Calculated properties

## CuIrF6 (P-1)
r²SCAN results
me* (DOS): 5.8 m_0
effective density of states in the conduction band at 300 K: 3.5e+20 per cm³
energy offset of the next same-spin conduction band: 0.29 eV
energy offset to the CBM of the other spin channel: 2.29 eV
effective mass of holes: 4.5 m_0
valence-band density-of-states effective mass: 5.6 m_0

## BaLa2(Te3O8)(TeO3)2 (C2/c, monoclinic)
r²SCAN results
me* (DOS): 4.8 m_0
effective density of states in the conduction band at 300 K: 2.7e+20 per cm³
energy distance from the lowest conduction band to the next: 0.00 eV
effective mass of holes: 2.7 m_0
valence-band density-of-states effective mass: 2.9 m_0
valence band effective density of states Nv at 300 K: 1.3e+20 per cm³

## Rb3La2PmSe6 (C2/m, monoclinic)
r2SCAN+rVV10 results
me* (DOS): 1.4 m_0
effective density of states in the conduction band at 300 K: 4.3e+19 per cm³
energy distance from the lowest conduction band to the next: 0.25 eV
effective mass of holes: 1.0 m_0
valence-band density-of-states effective mass: 1.8 m_0
valence band effective density of states Nv at 300 K: 6.3e+19 per cm³

## LiTl3Mo2O8 (P6_3mc, hexagonal)
r²SCAN results
me* (DOS): 10 m_0
effective density of states in the conduction band at 300 K: 8.2e+20 per cm³
energy distance from the lowest conduction band to the next: 0.00 eV
effective mass of holes: 1.6 m_0
valence-band density-of-states effective mass: 5.3 m_0
valence band effective density of states Nv at 300 K: 3e+20 per cm³

## Ba3Sc2NpO9 (P-3m1, trigonal)
r²SCAN results
me* (DOS): 20 m_0
effective density of states in the conduction band at 300 K: 2.3e+21 per cm³
energy offset of the next same-spin conduction band: 0.00 eV
energy offset to the CBM of the other spin channel: 0.08 eV
valence-band density-of-states effective mass: 22 m_0
valence band effective density of states Nv at 300 K: 2.6e+21 per cm³

## CsPrMo2O8 (Pccm, orthorhombic)
r²SCAN results
me* (DOS): 3.4 m_0
effective density of states in the conduction band at 300 K: 1.6e+20 per cm³
energy distance from the lowest conduction band to the next: 0.17 eV
effective mass of holes: 3.5 m_0
valence-band density-of-states effective mass: 9.9 m_0
valence band effective density of states Nv at 300 K: 7.8e+20 per cm³

## Er2S3 (P21/m)
r²SCAN results
me* (DOS): 0.87 m_0
effective density of states in the conduction band at 300 K: 2e+19 per cm³
energy distance from the lowest conduction band to the next: 0.59 eV
effective mass of holes: 0.77 m_0
valence-band density-of-states effective mass: 1.2 m_0
valence band effective density of states Nv at 300 K: 3.4e+19 per cm³

## BaV(BF4)F6 (Pnma)
r²SCAN results
me* (DOS): 23 m_0
effective density of states in the conduction band at 300 K: 2.7e+21 per cm³
energy distance from the lowest conduction band to the next: 0.00 eV
valence-band density-of-states effective mass: 21 m_0
valence band effective density of states Nv at 300 K: 2.5e+21 per cm³
splitting of the top two valence bands: 0.00 eV

## Dy2CuB8O16 (P2_1/c, monoclinic)
r²SCAN results
me* (DOS): 21 m_0
effective density of states in the conduction band at 300 K: 2.5e+21 per cm³
energy offset of the next same-spin conduction band: 0.00 eV
energy offset to the CBM of the other spin channel: 3.01 eV
effective mass of holes: 10 m_0
valence-band density-of-states effective mass: 5.2 m_0

## calcium lanthanum sulfide (Pnma, orthorhombic)
r2SCAN+rVV10 results
me* (DOS): 0.73 m_0
effective density of states in the conduction band at 300 K: 1.6e+19 per cm³
energy distance from the lowest conduction band to the next: 0.18 eV
effective mass of holes: 1.3 m_0
valence-band density-of-states effective mass: 2.6 m_0
valence band effective density of states Nv at 300 K: 1e+20 per cm³

## BZO (R-3c, rhombohedral)
r²SCAN results
me* (DOS): 1.5 m_0
effective density of states in the conduction band at 300 K: 4.8e+19 per cm³
energy distance from the lowest conduction band to the next: 0.00 eV
effective mass of holes: 2.1 m_0
valence-band density-of-states effective mass: 7.3 m_0
valence band effective density of states Nv at 300 K: 4.9e+20 per cm³

## Rb4LaU3Te8 (R-3m, rhombohedral)
r2SCAN+rVV10 results
me* (DOS): 0.54 m_0
effective density of states in the conduction band at 300 K: 1e+19 per cm³
energy offset of the next same-spin conduction band: 0.00 eV
energy offset to the CBM of the other spin channel: 0.33 eV
effective mass of holes: 1.0 m_0
valence-band density-of-states effective mass: 0.97 m_0

## Cs2Li2B2P4O15 (P-1, triclinic)
r²SCAN results
me* (DOS): 0.53 m_0
effective density of states in the conduction band at 300 K: 9.7e+18 per cm³
energy distance from the lowest conduction band to the next: 0.65 eV
effective mass of holes: 32 m_0
valence-band density-of-states effective mass: 11 m_0
valence band effective density of states Nv at 300 K: 9.8e+20 per cm³

## K2MnIn2O6 (C2/m, monoclinic)
r2SCAN+U results
me* (DOS): 11 m_0
effective density of states in the conduction band at 300 K: 8.8e+20 per cm³
energy offset of the next same-spin conduction band: 0.00 eV
effective mass of holes: 3.9 m_0
valence-band density-of-states effective mass: 5.4 m_0
valence band effective density of states Nv at 300 K: 3.2e+20 per cm³

## AgTeO2F (P2_1/m, monoclinic)
r2SCAN+rVV10 results
me* (DOS): 0.66 m_0
effective density of states in the conduction band at 300 K: 1.3e+19 per cm³
energy distance from the lowest conduction band to the next: 2.14 eV
effective mass of holes: 4.9 m_0
valence-band density-of-states effective mass: 7.3 m_0
valence band effective density of states Nv at 300 K: 5e+20 per cm³

## RbCoRuCl6 (C2, monoclinic)
r2SCAN+U+rVV10 results
me* (DOS): 12 m_0
effective density of states in the conduction band at 300 K: 1e+21 per cm³
energy offset of the next same-spin conduction band: 1.29 eV
effective mass of holes: 11 m_0
valence-band density-of-states effective mass: 8.4 m_0
valence band effective density of states Nv at 300 K: 6.1e+20 per cm³

## Tl2Ce2MnS6 (C2/m, monoclinic)
r2SCAN+rVV10 results
me* (DOS): 19 m_0
effective density of states in the conduction band at 300 K: 2e+21 per cm³
energy offset of the next same-spin conduction band: 0.00 eV
energy offset to the CBM of the other spin channel: 0.09 eV
effective mass of holes: 3.7 m_0
valence-band density-of-states effective mass: 5.1 m_0

## NaCuCl4 (P21/c)
r2SCAN+rVV10 results
me* (DOS): 3.8 m_0
effective density of states in the conduction band at 300 K: 1.9e+20 per cm³
energy distance from the lowest conduction band to the next: 0.17 eV
effective mass of holes: 3.6 m_0
valence-band density-of-states effective mass: 6.4 m_0
valence band effective density of states Nv at 300 K: 4.1e+20 per cm³

## Cs2TlYCl6 (P2_1/c, monoclinic)
r2SCAN+rVV10 results
me* (DOS): 1.3 m_0
effective density of states in the conduction band at 300 K: 3.9e+19 per cm³
energy distance from the lowest conduction band to the next: 0.00 eV
effective mass of holes: 1.3 m_0
valence-band density-of-states effective mass: 2.0 m_0
valence band effective density of states Nv at 300 K: 7.3e+19 per cm³

## C11H17ClO3Pd (P-1, triclinic)
r2SCAN+rVV10 results
me* (DOS): 7.2 m_0
effective density of states in the conduction band at 300 K: 4.9e+20 per cm³
energy distance from the lowest conduction band to the next: 0.04 eV
effective mass of holes: 6.5 m_0
valence-band density-of-states effective mass: 11 m_0
valence band effective density of states Nv at 300 K: 8.8e+20 per cm³

## KNpF5 (C2/c, monoclinic)
r²SCAN results
me* (DOS): 41 m_0
effective density of states in the conduction band at 300 K: 6.5e+21 per cm³
energy offset of the next same-spin conduction band: 0.06 eV
valence-band density-of-states effective mass: 38 m_0
valence band effective density of states Nv at 300 K: 5.8e+21 per cm³
separation of the two highest valence bands in the VBM spin channel: 0.19 eV

## BaMgCo2F8 (P-1, triclinic)
r2SCAN+U results
me* (DOS): 2.6 m_0
effective density of states in the conduction band at 300 K: 1e+20 per cm³
energy offset of the next same-spin conduction band: 0.12 eV
valence-band density-of-states effective mass: 28 m_0
valence band effective density of states Nv at 300 K: 3.7e+21 per cm³
separation of the two highest valence bands in the VBM spin channel: 0.10 eV

## CuFeCrO4 (P4122)
r2SCAN+U results
me* (DOS): 0.92 m_0
effective density of states in the conduction band at 300 K: 2.2e+19 per cm³
energy offset of the next same-spin conduction band: 0.03 eV
energy offset to the CBM of the other spin channel: 1.02 eV
effective mass of holes: 8.7 m_0
valence-band density-of-states effective mass: 4.9 m_0

## In2Cr2TiS6 (C2/m)
r²SCAN results
me* (DOS): 4.5 m_0
effective density of states in the conduction band at 300 K: 2.4e+20 per cm³
energy offset of the next same-spin conduction band: 0.00 eV
effective mass of holes: 0.39 m_0
valence-band density-of-states effective mass: 0.62 m_0
valence band effective density of states Nv at 300 K: 1.2e+19 per cm³